DFT results

DFT-PBEsol predicts that GaAl₂BN₄ [I4̄2m] has a birefringence n_∥ − n_⊥ relative to the optic axis of -0.051.